We ran DFT-r2SCAN on Au2Ho5Sb [I4/mcm] and found that its volume of the conventional unit cell is 824.3 Å³ and its number of formula units Z is 4.
We ran DFT-r2SCAN on Hf3Mn8Al [P3m1] and found that its unit cell volume is 182.8 Å³, its number of formula units Z is 1 and its volume per atom is 15.23 Å³.
When CuCdOS [P4/nmm] is calculated with DFT-HSE06 (remark: doubtful: it relaxed to a cell whose proportions differ from the given one's by over 8%), the unit cell volume is 143.0 Å³ and the number of atoms in the cell is 8.
We ran r2SCAN+rVV10 on arsenopyrite-type CoSb2 and found that its cell volume is 238.0 Å³, its number of atoms in the cell is 12 and its volume per atom is 19.83 Å³.
When Ru2Co3Ir4 [Imm2] is calculated with DFT-PBEsol, the cell volume (Z = 2) is 227.9 Å³ and the volume per atom is 12.66 Å³.
We ran DFT-PBEsol on cubic RuSe2 and found that its unit-cell volume (12 atoms) is 206.9 Å³ and its volume per atom is 17.24 Å³.
We ran DFT-r2SCAN on TaLa3SeS6 [P63] and found that its cell volume (22 atoms) is 569.1 Å³.
We ran vdW-DF2 on B3 MgS and found that its unit cell volume is 189.0 Å³ and its number of formula units Z is 4.
When BaCsSb [P63/mmc] is calculated with r2SCAN+rVV10, the volume of the unit cell is 247.9 Å³, the number of formula units Z is 2 and the volume per atom is 41.32 Å³.
We ran optB88-vdW on GaLuN2 [R-3m] and found that its volume of the conventional unit cell (hexagonal axes, Z = 3) is 140.3 Å³.
We ran SevenNet-0 (machine-learned potential) on NbTiBa2Se6 [P-3m1] and found that its unit cell volume is 267.6 Å³ and its number of atoms in the cell is 10.
When AlGa3P4 [I-42m] is calculated with DFT-PBEsol, the unit cell volume is 323.3 Å³ and the number of formula units Z is 2.
When Cr3Li2SbO8 [P63mc] is calculated with r2SCAN+U, the unit-cell volume (28 atoms) is 282.5 Å³.
When BAlP2 [P3m1] is calculated with DFT-PBEsol, the unit cell volume is 63.14 Å³ and the number of atoms in the cell is 4.
We ran vdW-DF-C09 on Nb2S3Se [P3m1] and found that its unit cell volume is 233.7 Å³ and its number of formula units Z is 2.
We ran DFT-r2SCAN on Nb5SnSe8 [C2/m] and found that its unit cell volume (Z = 2) is 587.7 Å³.
When PtHf2S6 [P-3m1] is calculated with rVV10, the unit cell volume is 194.5 Å³ and the number of formula units Z is 1.
When SiGe [R-3m] is calculated with DFT (LDA), the unit cell volume (hexagonal axes) is 251.4 Å³, the number of formula units Z is 6 and the volume per atom is 20.95 Å³.
We ran SevenNet-l3i5 (machine-learned potential) on NaBC [P63/mmc] and found that its conventional cell volume (6 atoms) is 57.81 Å³ and its volume per atom is 9.635 Å³.
When Ba3Sb2P [P-62m] is calculated with DFT-PBEsol, the conventional cell volume (Z = 2) is 456.0 Å³ and the volume per atom is 38.00 Å³.
When Sn2CaSe3 [P-3m1] is calculated with DFT-r2SCAN, the volume of the conventional unit cell is 164.1 Å³ and the number of formula units Z is 1.
We ran DFT-r2SCAN on Ni6TiZr5BAs5 [P21/m] and found that its unit cell volume is 524.9 Å³ and its number of formula units Z is 2.
When Zn5MgGeO8 [Immm] is calculated with DFT-PBEsol, the unit cell volume (Z = 2) is 306.4 Å³.
We ran SevenNet-0 (machine-learned potential) on SnS [P63/mmc] and found that its unit cell volume (Z = 2) is 100.3 Å³.
When CaNi2O5 [Pmmn] is calculated with DFT-HSE06, the cell volume is 204.5 Å³, the number of formula units Z is 2 and the volume per atom is 12.78 Å³.
When ZnAu2Pd [I-4m2] is calculated with DFT-PBEsol, the unit cell volume is 124.0 Å³, the number of formula units Z is 2 and the volume per atom is 15.50 Å³.
We ran PET-OMat-S (machine-learned potential) on LiRbS2 [P3m1] and found that its cell volume is 219.6 Å³ and its number of formula units Z is 2.
When TlCaO6I [P312] is calculated with DFT-PBEsol, the unit cell volume is 126.9 Å³, the number of formula units Z is 1 and the volume per atom is 14.09 Å³.
When ordered MgZnZr0.5Ti0.5Ir [P-4m2] is calculated with DFT-PBEsol, the unit cell volume (8 atoms) is 125.8 Å³.
We ran MACE-MPA-0 (machine-learned potential) on Al2BaSe4 [I4/m] and found that its volume of the unit cell is 411.8 Å³ and its number of formula units Z is 2.
We ran DFT-PBE on GeBi2Te4 [I-4m2] and found that its volume of the conventional unit cell is 476.3 Å³ and its number of formula units Z is 2.
We ran DFT-r2SCAN on SbBO3 [R3c] and found that its conventional cell volume (hexagonal axes) is 424.2 Å³ and its number of formula units Z is 6.